Computed values

| Formula | Space group | Case | Method | Remark | Result |
|---|---|---|---|---|---|
| In$_6$Se$_7$ | P2$_1$/m | T = 300 K | r2SCAN+rVV10 | - | lattice thermal conductivity (k$_L$) 0.57 W/(m·K); isotopically pure lattice thermal conductivity 0.57 W/(m·K); lattice thermal conductivity κ$_L$ for 100 nm grains 0.53 W/(m·K); thermal diffusivity of the lattice 0.36 mm²/s; constant-volume heat capacity 1.56 MJ/(m³ K); heat-capacity-weighted relative anharmonic linewidth (% of phonon frequency) 5.6 |
| CuSO4 | P21/m | at 300 K | r2SCAN+rVV10 | - | lattice thermal conductivity (κ$_l$) along [100] 2.1 W/(m·K); κ$_{lat}$ (b axis) 1.8 W/(m·K); κ$_{ph}$ ∥ c 0.92 W/(m·K) |
| Mo$_2$GaC MAX phase | P6$_3$/mmc | T = 600 K | r²SCAN | metallic, and in good metals electrons carry most of the heat; by r2SCAN, their part is 23 W/(m K) at 300 K; the lattice part leaves out scattering by electrons, so may be too high | lattice thermal conductivity (κ$_l$) along [100] 4.3 W/(m·K); κ$_{lat}$ (b axis) 4.3 W/(m·K); κ$_{ph}$ ∥ c 4.2 W/(m·K) |
| NiMnO$_2$(OH) | Cmc2$_1$ | T = 600 K | r2SCAN+U | - | lattice thermal conductivity (κ$_l$) along [100] 16 W/(m·K); κ$_{lat}$ (b axis) 5.5 W/(m·K); κ$_{ph}$ ∥ c 6.1 W/(m·K) |
| Ag$_2$Cr$_2$RhS$_6$ | C2/m | T = 300 K | r²SCAN | metallic, and in good metals electrons carry most of the heat; the lattice part leaves out scattering by electrons, so may be too high | lattice thermal conductivity (k$_L$) 4.1 W/(m·K); isotopically pure lattice thermal conductivity 4.2 W/(m·K); lattice thermal conductivity κ$_L$ for 100 nm grains 2.8 W/(m·K); thermal diffusivity of the lattice 2.2 mm²/s; constant-volume heat capacity 1.84 MJ/(m³ K); heat-capacity-weighted relative anharmonic linewidth (% of phonon frequency) 4.4 |
| cubic double perovskite barium magnesium tungstate | - | T = 600 K | r²SCAN | - | lattice thermal conductivity (k$_L$) 3.7 W/(m·K); isotopically pure lattice thermal conductivity 3.7 W/(m·K); lattice thermal conductivity κ$_L$ for 100 nm grains 3.0 W/(m·K); thermal diffusivity of the lattice 1.3 mm²/s; constant-volume heat capacity 2.91 MJ/(m³ K); heat-capacity-weighted relative anharmonic linewidth (% of phonon frequency) 3.7 |
| PdSe2 | P21/c | at 600 K | r2SCAN+rVV10 | - | lattice thermal conductivity (κ$_l$) along [100] 1.8 W/(m·K); κ$_{lat}$ (b axis) 5.5 W/(m·K); κ$_{ph}$ ∥ c 8.4 W/(m·K) |
| RbLaS2 | R-3m | at 300 K | r2SCAN+rVV10 | - | lattice thermal conductivity (κ$_l$) along [100] 4.0 W/(m·K); κ$_{lat}$ (b axis) 4.0 W/(m·K); κ$_{ph}$ ∥ c 2.4 W/(m·K) |
| TmCuS$_2$ | Pnma | T = 300 K | r²SCAN | - | lattice thermal conductivity (κ$_l$) along [100] 2.0 W/(m·K); κ$_{lat}$ (b axis) 2.6 W/(m·K); κ$_{ph}$ ∥ c 1.9 W/(m·K) |
| InMoO4 | P21/c | at 300 K | r2SCAN+U | - | lattice thermal conductivity (κ$_l$) along [100] 4.2 W/(m·K); κ$_{lat}$ (b axis) 6.8 W/(m·K); κ$_{ph}$ ∥ c 6.0 W/(m·K) |
| Sr$_3$GeO$_5$ | P4/ncc | T = 600 K | r²SCAN | - | lattice thermal conductivity (κ$_l$) along [100] 1.5 W/(m·K); κ$_{lat}$ (b axis) 1.5 W/(m·K); κ$_{ph}$ ∥ c 1.4 W/(m·K) |
| spinel Lu$_2$CdSe$_4$ | - | T = 300 K | r2SCAN+rVV10 | - | lattice thermal conductivity (k$_L$) 3.8 W/(m·K); isotopically pure lattice thermal conductivity 3.9 W/(m·K); lattice thermal conductivity κ$_L$ for 100 nm grains 1.8 W/(m·K); thermal diffusivity of the lattice 2.6 mm²/s; constant-volume heat capacity 1.47 MJ/(m³ K); heat-capacity-weighted relative anharmonic linewidth (% of phonon frequency) 1.7 |
| Sr$_5$Ta$_4$O$_{15}$ | P$\bar{3}$c1 | T = 600 K | r²SCAN | - | lattice thermal conductivity (k$_L$) 1.9 W/(m·K); isotopically pure lattice thermal conductivity 1.9 W/(m·K); lattice thermal conductivity κ$_L$ for 100 nm grains 1.8 W/(m·K); thermal diffusivity of the lattice 0.65 mm²/s; constant-volume heat capacity 2.90 MJ/(m³ K); heat-capacity-weighted relative anharmonic linewidth (% of phonon frequency) 5.8 |
| FeCo2B | Pnma | at 300 K | r²SCAN | metallic, and in good metals electrons carry most of the heat; the lattice part leaves out scattering by electrons, so may be too high | lattice thermal conductivity (k$_L$) 9.8 W/(m·K); isotopically pure lattice thermal conductivity 9.9 W/(m·K); lattice thermal conductivity κ$_L$ for 100 nm grains 7.1 W/(m·K); thermal diffusivity of the lattice 2.7 mm²/s; constant-volume heat capacity 3.63 MJ/(m³ K); heat-capacity-weighted relative anharmonic linewidth (% of phonon frequency) 0.77 |
| orthorhombic Sc2CrTeO8 | No. 65 | T/K = 300 | r²SCAN | - | lattice thermal conductivity (κ$_l$) along [100] 19 W/(m·K); κ$_{lat}$ (b axis) 13 W/(m·K); κ$_{ph}$ ∥ c 22 W/(m·K) |
| SrPdPt$_2$O$_6$ | Cmmm | T = 600 K | r²SCAN | - | lattice thermal conductivity (κ$_l$) along [100] 16 W/(m·K); κ$_{lat}$ (b axis) 14 W/(m·K); κ$_{ph}$ ∥ c 22 W/(m·K) |
| ordered Mg$_{0.5}$Cd$_{0.5}$Se | Cm | T = 300 K | r2SCAN+rVV10 | - | lattice thermal conductivity (κ$_l$) along [100] 4.3 W/(m·K); κ$_{lat}$ (b axis) 5.7 W/(m·K); κ$_{ph}$ ∥ c 5.0 W/(m·K) |
| magnesium selenate (MgSeO$_4$) | Pnma | T = 300 K | r²SCAN | - | lattice thermal conductivity (κ$_l$) along [100] 3.8 W/(m·K); κ$_{lat}$ (b axis) 2.5 W/(m·K); κ$_{ph}$ ∥ c 2.8 W/(m·K) |
| PdAlCr$_4$S$_8$ | I$\bar{4}$m2 | T = 600 K | r²SCAN | - | lattice thermal conductivity (κ$_l$) along [100] 4.3 W/(m·K); κ$_{lat}$ (b axis) 4.3 W/(m·K); κ$_{ph}$ ∥ c 4.2 W/(m·K) |
| Sr$_6$Mn$_5$O$_{15}$ | R32 | T = 300 K | r2SCAN+U | - | lattice thermal conductivity (κ$_l$) along [100] 1.4 W/(m·K); κ$_{lat}$ (b axis) 1.4 W/(m·K); κ$_{ph}$ ∥ c 3.3 W/(m·K) |
| CaGe$_2$O$_5$ | P$\bar{1}$ | T = 600 K | r²SCAN | - | lattice thermal conductivity (κ$_l$) along [100] 3.8 W/(m·K); κ$_{lat}$ (b axis) 3.9 W/(m·K); κ$_{ph}$ ∥ c 3.8 W/(m·K) |
| Cu$_2$In$_2$Se$_3$S | C2 | T = 300 K | r²SCAN | - | lattice thermal conductivity (k$_L$) 5.9 W/(m·K); isotopically pure lattice thermal conductivity 6.0 W/(m·K); lattice thermal conductivity κ$_L$ for 100 nm grains 2.4 W/(m·K); thermal diffusivity of the lattice 3.6 mm²/s; constant-volume heat capacity 1.66 MJ/(m³ K); heat-capacity-weighted relative anharmonic linewidth (% of phonon frequency) 3.2 |
| Ba$_2$Zn$_2$Sb$_2$O | P6$_3$/mmc | T = 600 K | r2SCAN+rVV10 | - | lattice thermal conductivity (k$_L$) 1.7 W/(m·K); isotopically pure lattice thermal conductivity 1.7 W/(m·K); lattice thermal conductivity κ$_L$ for 100 nm grains 1.4 W/(m·K); thermal diffusivity of the lattice 1.1 mm²/s; constant-volume heat capacity 1.57 MJ/(m³ K); heat-capacity-weighted relative anharmonic linewidth (% of phonon frequency) 4.1 |
| SrHfTeO6 | P-31c | at 300 K | r²SCAN | - | lattice thermal conductivity (κ$_l$) along [100] 6.9 W/(m·K); κ$_{lat}$ (b axis) 6.9 W/(m·K); κ$_{ph}$ ∥ c 3.2 W/(m·K) |
| BaCa$_2$As$_2$ | P$\bar{3}$m1 | T = 600 K | r2SCAN+rVV10 | - | lattice thermal conductivity (k$_L$) 1.6 W/(m·K); isotopically pure lattice thermal conductivity 1.7 W/(m·K); lattice thermal conductivity κ$_L$ for 100 nm grains 1.3 W/(m·K); thermal diffusivity of the lattice 1.3 mm²/s; constant-volume heat capacity 1.26 MJ/(m³ K); heat-capacity-weighted relative anharmonic linewidth (% of phonon frequency) 3.3 |
| NiCo$_2$SiO$_4$ | Cm | T = 600 K | r2SCAN+U | - | lattice thermal conductivity (κ$_l$) along [100] 3.1 W/(m·K); κ$_{lat}$ (b axis) 4.8 W/(m·K); κ$_{ph}$ ∥ c 3.3 W/(m·K) |
| ordered HfSe$_{1.5}$S$_{0.5}$ | Pmn2$_1$ | T = 600 K | r2SCAN+rVV10 | - | lattice thermal conductivity (k$_L$) 3.4 W/(m·K); isotopically pure lattice thermal conductivity 3.4 W/(m·K); lattice thermal conductivity κ$_L$ for 100 nm grains 2.3 W/(m·K); thermal diffusivity of the lattice 2.1 mm²/s; constant-volume heat capacity 1.64 MJ/(m³ K); heat-capacity-weighted relative anharmonic linewidth (% of phonon frequency) 5.3 |
| Ca$_4$Bi$_2$Te | I$\bar{4}$2d | T = 300 K | r2SCAN+rVV10 | - | lattice thermal conductivity (k$_L$) 1.4 W/(m·K); isotopically pure lattice thermal conductivity 1.4 W/(m·K); lattice thermal conductivity κ$_L$ for 100 nm grains 1.0 W/(m·K); thermal diffusivity of the lattice 1.1 mm²/s; constant-volume heat capacity 1.29 MJ/(m³ K); heat-capacity-weighted relative anharmonic linewidth (% of phonon frequency) 2.6 |
| CaTiF5 | C2/c | at 300 K | r2SCAN+U | - | lattice thermal conductivity (k$_L$) 2.3 W/(m·K); isotopically pure lattice thermal conductivity 2.3 W/(m·K); lattice thermal conductivity κ$_L$ for 100 nm grains 2.1 W/(m·K); thermal diffusivity of the lattice 0.98 mm²/s; constant-volume heat capacity 2.35 MJ/(m³ K); heat-capacity-weighted relative anharmonic linewidth (% of phonon frequency) 7.8 |
| Ba$_2$Fe(BO$_3$)$_2$ | P$\bar{1}$ | T = 300 K | r2SCAN+U | - | lattice thermal conductivity (k$_L$) 2.3 W/(m·K); isotopically pure lattice thermal conductivity 2.3 W/(m·K); lattice thermal conductivity κ$_L$ for 100 nm grains 1.9 W/(m·K); thermal diffusivity of the lattice 1.0 mm²/s; constant-volume heat capacity 2.27 MJ/(m³ K); heat-capacity-weighted relative anharmonic linewidth (% of phonon frequency) 3.6 |
| Ho$_3$GaS$_6$ | Cmc2$_1$ | T = 600 K | r²SCAN | - | lattice thermal conductivity (κ$_l$) along [100] 1.8 W/(m·K); κ$_{lat}$ (b axis) 1.4 W/(m·K); κ$_{ph}$ ∥ c 1.9 W/(m·K) |
| La$_8$O$_8$Te$_3$Se | P4/mmm | T = 600 K | r²SCAN | - | lattice thermal conductivity (k$_L$) 2.9 W/(m·K); isotopically pure lattice thermal conductivity 2.9 W/(m·K); lattice thermal conductivity κ$_L$ for 100 nm grains 2.6 W/(m·K); thermal diffusivity of the lattice 1.6 mm²/s; constant-volume heat capacity 1.82 MJ/(m³ K); heat-capacity-weighted relative anharmonic linewidth (% of phonon frequency) 4.2 |